Computed values

Y5SiS4 (I4/m, No. 87) | r2SCAN+rVV10 | bulk modulus 93 GPa
Mg2Pd (Fm-3m, No. 225) | DFT (r2SCAN) | bulk modulus 62 GPa
Fe9CoPt2 (C2/m, No. 12) | SevenNet-l3i5 (machine-learned potential) | bulk modulus 173 GPa
VMnIrGa (I-4m2) | DFT (r2SCAN) | bulk modulus 171 GPa
AgCuAl2O4 (P-6m2, No. 187) | DFT (r2SCAN) | bulk modulus 181 GPa
CdC2O4 (cadmium oxalate) (P21/c, No. 14) | DFT (r2SCAN) | bulk modulus 53 GPa
SiGeS4 (C2, No. 5) | MACE-MPA-0 (machine-learned potential) | bulk modulus 23 GPa
LiBe3Al2 (P63/mmc, No. 194) | DFT (PBEsol) | bulk modulus 77 GPa
Pd4CoNiIn6 (I4/mmm, No. 139) | SevenNet-0 (machine-learned potential) | bulk modulus 124 GPa
Cs2La2CeSe6 (C2/m) | r2SCAN+rVV10 | bulk modulus 28 GPa
Hf2Pd12Cu2I3 (P-4m2, No. 115) | r2SCAN+rVV10 | bulk modulus 97 GPa
ScCrIr4Ga2 (P4/mmm) | DFT (r2SCAN) | bulk modulus 228 GPa
YAgSn (P-62m) | DFT (r2SCAN) | bulk modulus 78 GPa
LaNiAs (P-6m2, No. 187) | DFT (r2SCAN) | bulk modulus 103 GPa
LiCdSeH (R-3m, No. 166) | PET-OMat-S (machine-learned potential) | bulk modulus 25 GPa
Zr2Zn3Ga (Fmmm, No. 69) | DFT (r2SCAN) | bulk modulus 118 GPa